First-principles data

In the lab, FeTiO3 (R-3) shows a formation enthalpy of -1246.4 kJ/mol (298 K). DFT-PBEsol gives ilmenite (FeTiO3) a formation energy per atom of -2.3 eV atom⁻¹. r²SCAN+rVV10 gives Cu6Zn3As4S12 (P1) a formation energy per atom of -0.4 eV atom⁻¹. Experimentally, Ga2O3 (C2/m) has a formation enthalpy of -1079.5 kJ/mol, or -2.2377 eV/atom. DFT (LDA) predicts that corundum-type gallia has a formation energy per atom of -2.2 eV atom⁻¹. DFT-r2SCAN gives PtGeSb (P2/m) a formation energy per atom of -0.4 eV atom⁻¹.